crystal; space group; case; functional; remark; γ_surf [J/m2]; experiment
orthorhombic IrCaO3; Cmcm, No. 63; (023) facet; r2SCAN meta-GGA; -; 1.49; -
hexagonal Rh12Sr2Si7; P-6, No. 174; (11-20) facet; r2SCAN meta-GGA; -; 1.83; -
tetragonal Ni8Ru; I4/mmm, No. 139; (100) facet, 11.2 Å film; DFT (PBEsol); -; 2.63; -
CdZn2Te3; Cc; (22-1) surface; r2SCAN+rVV10; -; 0.52; -
orthorhombic SrSO4; Cmcm, No. 63; (100) facet; r2SCAN meta-GGA; -; 0.34; -
rhombohedral Pb4MgS2Se3; R3m, No. 160; (11-20) facet, 6.2 Å film; vdW-DF2; doubtful: it includes the strain energy of another functional's geometry; 0.53; -
Ba5Ag2; C2/c; (001) surface, ending in BaAg over Ba; r2SCAN meta-GGA; -; 0.39; -
tetragonal Zn4Rh5Mg; P4/mmm, No. 123; (110) facet, 8.5 Å film; DFT (PBEsol); -; 1.89; -
orthorhombic PbBa2F6; Immm, No. 71; (100) facet, 4.3 Å film; PET-MAD-S 1.6 (machine-learned potential); -; 0.43; -
fcc Ga; -; (111) facet; r2SCAN meta-GGA; -; 0.43; Ga (Cmce): mean surface energy 0.767 J/m² (283 to 293 K)
monoclinic GaInAg2O4; P2/m, No. 10; (11-1) facet; r2SCAN meta-GGA; -; 0.71; -
tetragonal Zn2CuMgSe4; I-42m, No. 121; (100) facet, 8.4 Å film; PET-OMat-S (machine-learned potential); -; 0.68; -
Ca2BeSb2; I-42d; (100) surface; r2SCAN+rVV10; -; 0.75; -
cubic Cr4InAgSe8; F-43m, No. 216; (110) facet, Cr-terminated, with 2 Se beneath; r2SCAN meta-GGA; -; 0.83; -
orthorhombic RbB2PO6; Pna21, No. 33; (120) facet; r2SCAN meta-GGA; perhaps lowered by a distortion; 0.50; -
tetragonal Cu2SmGe2; I4/mmm, No. 139; (103) facet, Cu-terminated, with Ge beneath; r2SCAN meta-GGA; -; 1.06; -
cubic In3Mg; Pm-3m, No. 221; (110) facet, terminated by half a layer of MgIn, with 2 In beneath; r2SCAN meta-GGA; -; 0.47; -
monoclinic CuGeAsS; Cc, No. 9; (11-1) facet; r2SCAN meta-GGA; -; 0.46; -
monoclinic W4Sr7O19; C2/m, No. 12; (001) facet; r2SCAN+rVV10; -; 0.95; -
orthorhombic MoWTe2S2; Pmn21, No. 31; (013) facet; r2SCAN+rVV10; -; 0.71; -
tetragonal WSi; P4/nmm, No. 129; (110) facet, 11.2 Å film; PET-OMat-S (machine-learned potential); -; 2.32; -
LaHS2; P21/m; (010) surface, 13.2 Å film; DFT (PBEsol); -; 0.54; -
Ni4B3; C2/c; (11-1) surface, no spin; r2SCAN meta-GGA; -; 2.13; -
WP; I41md; (001) surface; r2SCAN meta-GGA; -; 1.92; -
orthorhombic ZrInF5; Cmce, No. 64; (001) facet; r2SCAN meta-GGA; -; 0.33; -
monoclinic V2Nb3Al10Li5N20; P21, No. 4; (10-3) facet; r2SCAN meta-GGA; -; 1.70; -
hexagonal SnGaHf4C2; P-6m2, No. 187; (0001) facet; DFT (PBEsol); -; 2.03; -
monoclinic AuCu8Ag3O6; C2/m, No. 12; (10-1) facet; r2SCAN+U; -; 0.53; -
tetragonal Cr5B3; I4/mcm, No. 140; (102) facet, no spin; r2SCAN meta-GGA; -; 3.50; -
TiW2; I4/mmm; (101) surface, 11.9 Å film; DFT-LDA; doubtful: it includes the strain energy of another functional's geometry; 3.39; -
monoclinic BeMgSi2N4; Pc, No. 7; (230) facet; r2SCAN meta-GGA; may be polar; 2.41; -
orthorhombic Ta2Sr2O7; Cmcm, No. 63; (110) facet, SrO-terminated, with O beneath; r2SCAN meta-GGA; -; 1.26; -